Simulation summary

* PdPt5Ag2 [Immm]: DFT (PBEsol) conventional cell volume (16 atoms) 243.8 Å³, volume per atom 15.24 Å³
* Mg3Ir2H5 [Cm]: r2SCAN meta-GGA unit cell volume (Z = 2) 199.8 Å³
* TiMoBAs [P-3m1]: r2SCAN meta-GGA unit cell volume 111.0 Å³, number of atoms in the cell 8
* Mn3Pb [Pm-3m]: r²SCAN+rVV10 (remark: not the ground state) conventional cell volume (4 atoms) 71.30 Å³, volume per atom 17.83 Å³
* ZnPbSe2 [P4/mmm]: DFT-LDA cell volume (4 atoms) 93.29 Å³
* Ni3AlBi [P-6m2]: MACE-MPA-0 (machine-learned potential) cell volume (5 atoms) 78.31 Å³
* rutile MgF2 [P42/mnm]: PET-OMAD-S (machine-learned potential) unit cell volume (Z = 2) 65.91 Å³, volume per atom 10.99 Å³
* Cs2Mn3Ag14 [R-3m]: r2SCAN meta-GGA unit-cell volume (hexagonal axes, Z = 3) 1195 Å³
* monoclinic HfO2: MACE-MPA-0 (machine-learned potential) cell volume (12 atoms) 141.0 Å³
* rock-salt SiC [Fm-3m]: GFN1-xTB (tight binding) unit cell volume (8 atoms) 73.89 Å³
* ZrTaCN [R3m]: DFT (PBEsol) unit-cell volume (hexagonal axes, Z = 3) 137.4 Å³, volume per atom 11.45 Å³
* Au3InSb2 [Cmcm]: PET-OMAD-S (machine-learned potential) unit cell volume (24 atoms) 544.8 Å³, volume per atom 22.70 Å³
* CaIn2P2 [R-3m]: DFT (PBEsol) volume of the unit cell (hexagonal axes) 363.8 Å³, number of formula units Z 3
* BaMg2AgSi [I4mm]: PET-OMAD-S (machine-learned potential) volume of the conventional unit cell 245.3 Å³, number of atoms in the cell 10
* Ni2HfO4 [P2_1]: PBE+U conventional cell volume (28 atoms) 329.0 Å³
* K2CuCoH6 [P-3m1]: DFT (PBEsol) volume of the conventional unit cell (Z = 1) 123.9 Å³, volume per atom 12.39 Å³
* zinc-blende AlP [F-43m]: DFT (PBEsol) conventional cell volume 163.7 Å³, number of formula units Z 4, volume per atom 20.46 Å³
* RbSr2BiO5 [Immm]: r2SCAN meta-GGA unit cell volume 310.7 Å³, number of formula units Z 2
* La2NiMnO6 [Fm-3m]: r2SCAN meta-GGA unit-cell volume 456.0 Å³, number of atoms in the cell 40
* Mo2SnN [P63/mmc]: r2SCAN meta-GGA cell volume V (Z = 2) 118.7 Å³
* HfTaN2 [I4_1/amd]: r²SCAN+rVV10 conventional cell volume 175.9 Å³, number of formula units Z 4, volume per atom 11.00 Å³
* KTlAg4Nb2S8 [Pm]: DFT (PBEsol) volume of the unit cell 428.8 Å³, number of atoms in the cell 16
* BN [R3m]: HSE06+D3 volume of the unit cell (hexagonal axes) 172.5 Å³, number of formula units Z 15, volume per atom 5.750 Å³
* ordered Sn0.25Si0.75 [Cm]: HSE06 hybrid DFT conventional cell volume (8 atoms) 187.5 Å³
* NiIn3 [P42/mnm]: r2SCAN meta-GGA unit cell volume (Z = 4) 337.8 Å³
* NiMo2O6 [C2/m]: r²SCAN+U volume of the conventional unit cell (Z = 2) 196.4 Å³
* SnGeS3 [R-3]: DFT-LDA unit-cell volume (hexagonal axes) 631.5 Å³, number of atoms in the cell 30
* TaAs [I4_1md]: DFT (PBE) volume of the conventional unit cell 141.2 Å³, number of atoms in the cell 8
* GeSiO4 [C2221]: r2SCAN meta-GGA unit cell volume 344.0 Å³, number of formula units Z 4
* Eu2Ag7Zn2In8 [C2/m]: r2SCAN meta-GGA conventional cell volume (Z = 2) 810.2 Å³, volume per atom 21.32 Å³
* NiAg3 [I4/mmm]: EAM (force field) cell volume V 126.8 Å³, number of atoms in the cell 8
* MgZnO2 [P3m1]: PBEsol+D3 cell volume 47.10 Å³, number of formula units Z 1